Computed values

## Ba2LaI2Br5 (space group P21/m, no. 11)
a learned potential, harmonic, on a structure that the potential relaxed and DFT didn't results
upper edge divided by lower edge of the lowest-frequency gap in the phonon spectrum computed with a machine-learning force field (1 without a gap): 1
zero-point vibrational energy (ZPVE) from a machine-learning interatomic potential: 17.2 meV per atom
MLIP vibrational entropy S_vib at 298 K: 475 J/(mol K)

## zirconium titanium hydride ZrTi3H4 (space group Cmmm, no. 65), element: H
a learned potential, harmonic, on a structure that the potential relaxed and DFT didn't results
upper edge divided by lower edge of the lowest-frequency gap in the phonon spectrum computed with a machine-learning force field (1 without a gap): 3.46
zero-point vibrational energy (ZPVE) from a machine-learning interatomic potential: 140.9 meV per atom
MLIP vibrational entropy S_vib at 298 K: 120.8 J/(mol K)
centroid of the H partial VDOS from a machine-learned force field (MLFF): 1318 1/cm
1D u_rms (H, 298 K, ML potential): 0.128 angstrom

## strontium silver arsenide SrAgAs (space group P63/mmc, no. 194), element: Sr
PET-MAD, harmonic (on a structure that the potential relaxed and DFT didn't) results
upper edge divided by lower edge of the lowest-frequency gap in the phonon spectrum computed with a machine-learning force field (1 without a gap): 1.07
zero-point vibrational energy (ZPVE) from a machine-learning interatomic potential: 20.6 meV per atom
MLIP vibrational entropy S_vib at 298 K: 129.3 J/(mol K)
harmonic phonon heat capacity at 298 K calculated with a machine-learned potential: 72.9 J/(mol K)
centroid of the Sr partial VDOS from a machine-learned force field (MLFF): 103 1/cm
1D u_rms (Sr, 298 K, ML potential): 0.105 angstrom

## KInSnTe4 (space group I222), element: In
PET-OMAD, harmonic (on a structure that the potential relaxed and DFT didn't) results
upper edge divided by lower edge of the lowest-frequency gap in the phonon spectrum computed with a machine-learning force field (1 without a gap): 1
zero-point vibrational energy (ZPVE) from a machine-learning interatomic potential: 17.4 meV per atom
MLIP vibrational entropy S_vib at 298 K: 356.3 J/(mol K)
harmonic phonon heat capacity at 298 K calculated with a machine-learned potential: 170.8 J/(mol K)
centroid of the In partial VDOS from a machine-learned force field (MLFF): 112 1/cm
1D u_rms (In, 298 K, ML potential): 0.187 angstrom

## TlSr2PoO6 (space group P21/c, no. 14)
PET-MAD, harmonic (on a structure that the potential relaxed and DFT didn't) results
upper edge divided by lower edge of the lowest-frequency gap in the phonon spectrum computed with a machine-learning force field (1 without a gap): 1.02
zero-point vibrational energy (ZPVE) from a machine-learning interatomic potential: 45.4 meV per atom
MLIP vibrational entropy S_vib at 298 K: 275 J/(mol K)
harmonic phonon heat capacity at 298 K calculated with a machine-learned potential: 217 J/(mol K)

## titanium nickel antimonide Ti3Ni3Sb4 (space group I-43d, no. 220), element: Sb
a learned potential, harmonic, on a structure that the potential relaxed and DFT didn't results
upper edge divided by lower edge of the lowest-frequency gap in the phonon spectrum computed with a machine-learning force field (1 without a gap): 1.16
zero-point vibrational energy (ZPVE) from a machine-learning interatomic potential: 31.4 meV per atom
MLIP vibrational entropy S_vib at 298 K: 332 J/(mol K)
centroid of the Sb partial VDOS from a machine-learned force field (MLFF): 140 1/cm
1D u_rms (Sb, 298 K, ML potential): 0.078 angstrom

## rubidium cadmium vanadium selenide RbCdVSe4 (space group I-4, no. 82), element: Rb
a learned potential, harmonic, on a structure that the potential relaxed and DFT didn't results
upper edge divided by lower edge of the lowest-frequency gap in the phonon spectrum computed with a machine-learning force field (1 without a gap): 1.05
zero-point vibrational energy (ZPVE) from a machine-learning interatomic potential: 25.7 meV per atom
MLIP vibrational entropy S_vib at 298 K: 306.6 J/(mol K)
centroid of the Rb partial VDOS from a machine-learned force field (MLFF): 54 1/cm
1D u_rms (Rb, 298 K, ML potential): 0.264 angstrom

## thallium nickel cobalt selenide TlNiCoSe2 (space group I-4m2, no. 119)
a learned potential, harmonic, on a structure that the potential relaxed and DFT didn't results
upper edge divided by lower edge of the lowest-frequency gap in the phonon spectrum computed with a machine-learning force field (1 without a gap): 1.07
zero-point vibrational energy (ZPVE) from a machine-learning interatomic potential: 24.7 meV per atom
MLIP vibrational entropy S_vib at 298 K: 208.5 J/(mol K)

## CaBeAl3 intermetallic (space group I4mm, no. 107)
a learned potential, harmonic, on a structure that the potential relaxed and DFT didn't results
upper edge divided by lower edge of the lowest-frequency gap in the phonon spectrum computed with a machine-learning force field (1 without a gap): 1.11
zero-point vibrational energy (ZPVE) from a machine-learning interatomic potential: 49.2 meV per atom
MLIP vibrational entropy S_vib at 298 K: 115.5 J/(mol K)

## Na2FePtO4(OH) (space group C2/m, no. 12)
PET-OMat, harmonic, on a structure that the potential relaxed and DFT didn't results
upper edge divided by lower edge of the lowest-frequency gap in the phonon spectrum computed with a machine-learning force field (1 without a gap): 1.04
zero-point vibrational energy (ZPVE) from a machine-learning interatomic potential: 85.3 meV per atom
MLIP vibrational entropy S_vib at 298 K: 187 J/(mol K)

## TaO(PO4) (tantalum oxyphosphate) (space group Imm2, no. 44)
a learned potential, harmonic, on a structure that the potential relaxed and DFT didn't results
upper edge divided by lower edge of the lowest-frequency gap in the phonon spectrum computed with a machine-learning force field (1 without a gap): 1.03
zero-point vibrational energy (ZPVE) from a machine-learning interatomic potential: 92.5 meV per atom
MLIP vibrational entropy S_vib at 298 K: 111.3 J/(mol K)

## ThMnSbN (space group P4/nmm, no. 129), element: N
PET-OMat, harmonic (on a structure that the potential relaxed and DFT didn't) results
upper edge divided by lower edge of the lowest-frequency gap in the phonon spectrum computed with a machine-learning force field (1 without a gap): 1.33
zero-point vibrational energy (ZPVE) from a machine-learning interatomic potential: 37.7 meV per atom
MLIP vibrational entropy S_vib at 298 K: 126.8 J/(mol K)
harmonic phonon heat capacity at 298 K calculated with a machine-learned potential: 90.0 J/(mol K)
centroid of the N partial VDOS from a machine-learned force field (MLFF): 404 1/cm
1D u_rms (N, 298 K, ML potential): 0.078 angstrom